DFT results

1. cubic La₃CoO (space group No. 221): DFT-PBEsol unit cell volume 116.6 Å³, number of atoms in the cell 5, volume per atom 23.33 Å³
2. orthorhombic BaCd₂O₃ (space group No. 71): MACE-MPA-0 (machine-learned potential) unit cell volume 195.1 Å³, number of atoms in the cell 12
3. orthorhombic HfNbC (space group No. 31): optB86b-vdW unit-cell volume (6 atoms) 90.57 Å³, volume per atom 15.10 Å³
4. RuNiBi2 (space group P-3m1): DFT-PBE volume of the conventional unit cell 82.41 Å³, number of formula units Z 1
5. Pb3HfTi2O9 (space group Cmmm): DFT-PBEsol unit cell volume 381.9 Å³, number of formula units Z 2
6. tetragonal Rb₂SbCl₅ (space group No. 107): r²SCAN+rVV10 conventional cell volume 493.4 Å³, number of formula units Z 2, volume per atom 30.84 Å³
7. Al4GeO8 (space group C2/m): DFT-PBEsol conventional cell volume 259.2 Å³, number of formula units Z 2, volume per atom 9.970 Å³
8. trigonal HfTi₂N₃ (space group No. 164): DFT-PBEsol cell volume 60.14 Å³, number of atoms in the cell 6
9. Zn2Lu2AlGaSe2Te6 (space group P1): DFT (r2SCAN) unit cell volume (14 atoms) 454.8 Å³, volume per atom 32.49 Å³
10. HfSn3O6 (space group P4/mmm): SevenNet-0 (machine-learned potential) unit cell volume (Z = 1) 140.6 Å³
11. hexagonal Sc₆CoAl₂ (space group No. 189): DFT (r2SCAN) volume of the unit cell (9 atoms) 188.6 Å³
12. chalcopyrite CdSiAs₂: DFT-PBEsol unit cell volume 379.2 Å³, number of formula units Z 4
13. orthorhombic V₃PdCu (space group No. 42): DFT-PBEsol (remark: doubtful: it relaxed to a cell whose proportions differ from the given one's by over 8%) volume of the unit cell 258.8 Å³, number of formula units Z 4, volume per atom 12.94 Å³
14. beta-Y2Si2O7 (space group C2/m): PET-MAD-S 1.6 (machine-learned potential) cell volume 286.9 Å³, number of formula units Z 2
15. hexagonal B₆N₅As (space group No. 189): DFT (LDA) volume of the unit cell 119.7 Å³, number of formula units Z 1
16. cubic ScAg₂Mg (space group No. 225): DFT-PBEsol volume of the unit cell (16 atoms) 294.2 Å³, volume per atom 18.39 Å³